When Ag$_{2}$GeSeS$_{2}$ [Cmc2$_{1}$] is calculated with ensemble Monte Carlo (on r²SCAN's valleys corrected by HSE06), the mean electron velocity over the first 50 nm of travel (E = 100 kV/cm) is 2.82 10⁷ cm/s and the electron drift velocity under an applied field of 100 kV/cm is 0.68 10⁷ cm/s.